We ran r2SCAN with HSE06 band edges on a Ce substitutional on Ca in Al2 Ca1 O6 Si1 (Cc) (remark: further charges may be stable) and found that its E(2+/+) - E_VBM is 2.20 eV, its E_CBM - E(2+/+) is 4.45 eV, its E(+/0) - E_VBM is 5.75 eV and its E_CBM - E(+/0) is 0.90 eV.
When a Zr substitutional on Sc in rhombohedral copper scandium oxide is calculated with HSE06, the E(+/−) - E_VBM is 2.88 eV and the E_CBM - E(+/−) is 0.72 eV.
We ran r2SCAN+rVV10 with HSE06 band edges on a N substitutional on Te in sulvanite-type copper vanadium telluride (P-43m) and found that its E(0/−) - E_VBM is 0.06 eV and its E_CBM - E(0/−) is 1.03 eV.
When interstitial H in MgZnS2 (P-4m2) is calculated with r2SCAN with HSE06 band edges, the E(+/−) - E_VBM is 2.34 eV and the E_CBM - E(+/−) is 1.47 eV.
When the complex formed by a F substitutional on O and a Zr substitutional on Hf in baddeleyite-type hafnium oxide is calculated with HSE06, the E(+/0) - E_VBM is 5.19 eV, the E_CBM - E(+/0) is 0.49 eV, the E(0/−) - E_VBM is 5.61 eV and the E_CBM - E(0/−) is 0.07 eV.
We ran HSE06 on the Cu interstitial in a-Sn33.33O66.67 (average over sites) (remark: this method failed its lab check; a learned potential made the glass) and found that its E(3+/2+) - E_VBM is 0.53 eV and its E_CBM - E(3+/2+) is 1.77 eV.
We ran HSE06 on antisite vanadium on the Sn sublattice in O8 Sn1 Sr1 V2 (C2/c) and found that its E(+/0) - E_VBM is 1.78 eV, its E_CBM - E(+/0) is 3.08 eV, its E(0/−) - E_VBM is 3.08 eV and its E_CBM - E(0/−) is 1.77 eV.
We ran r²SCAN on the complex formed by a Si substitutional on La and a native O interstitial in hexagonal lanthanum oxide (remark: the host may rearrange around Si_La–O_i(-3)) and found that its E(−/3−) - E_VBM is 4.25 eV.